1. Nb3KO8 in P2_1/m: hybrid DFT (HSE06) formation enthalpy -2.69 eV/atom
2. Cu2BaF8 in I-4: DFT (r2SCAN) magnetic moment 0.00 μB/atom
3. YPd5Si2 in Immm: DFT (r2SCAN) Pd–Si nearest-neighbor distance 2.35 Å, Y–Si nearest-neighbor distance 3.13 Å
4. C12H32N2S9 in C2: optB88-vdW average volume per atom 11.1 A^3/atom
5. P6/mmm YSi2(10-11) on Pnma La2TiO5(001): r2SCAN+rVV10 with HSE06 band edges (remark: this method failed a lab check: a barrier's change between two metals on one substrate) n-type Schottky barrier 0.87 eV, p-type Schottky barrier 4.22 eV
6. ZnPtTi in P-3m1: DFT (r2SCAN) unscreened Drude plasma energy 3.03 eV, minimum Drude plasma frequency over polarization directions 2.48 eV, lowest-energy plasmon 14.65 eV, Q_LSP (−ε′/ε″) at 633 nm 0.01, fraction of incident sunlight absorbed by an opaque specimen 41 %, daylight transmittance of a 10 nm film 21 %
7. Zn5NiLa2 in Cmcm: DFT (r2SCAN) unscreened Drude plasma energy 3.11 eV, minimum Drude plasma frequency over polarization directions 2.53 eV, lowest-energy plasmon 12.52 eV, Q_LSP (−ε′/ε″) at 633 nm 0.48, fraction of incident sunlight absorbed by an opaque specimen 33 %, daylight transmittance of a 10 nm film 26 %
8. In4HgAs4Se in R3m, absolute temperature 600 K: r2SCAN+rVV10 grain-interior phonon thermal conductivity parallel to a at 100 nm grain size 1.3 W/(m·K), b-axis κ_ph within one 100 nm crystallite 1.3 W/(m·K), lattice thermal conductivity along the c axis within a single 100 nm grain 0.48 W/(m·K)
9. Ta5Mo3 in P2/m: DFT (r2SCAN) DOS at the Fermi level 0.77 per eV per atom
10. RhMnEuGe2 in I-4m2: hybrid DFT (HSE06) computed band gap 0.00 eV
11. Zr2TiS3Se3 in P3m1: GLLB-SC m_e* 0.93 m_e
12. Ni3Ti-type Pd3Ti, absolute temperature 600 K: DFT (r2SCAN) median mean free path of heat carriers 5.7 nm, median heat-carrier speed 2.4 km s⁻¹, τ_median of heat-conducting phonons 2.2 ps
13. GeSe in R-3m: vdW-DF3-opt2 lowest zone-center optical phonon frequency (negative if imaginary) 68.97 cm⁻¹
14. β-Ga2O3, substitutional Si on the Ga site neighboring substitutional Si on the Ga site (Si_Ga–Si_Ga): DFT (r2SCAN) binding energy E_b for Si_Ga^{+} + Si_Ga^{+} -> (Si_Ga–Si_Ga)^{2+} (energy released on pairing) -0.30 eV
15. a-Al0.9In0.1O1.29N0.14/GaN stack: r2SCAN with hybrid band edges (remark: a learned potential made the glass) valence-edge offset (hole barrier) 0.916 eV
16. C4H8BNaO4 in C2/c: r2SCAN+rVV10 electron effective mass along c 0.80 m_e, m_e* (⊥ bc) 2.0 m_e, m_e* along b 3.5 m_e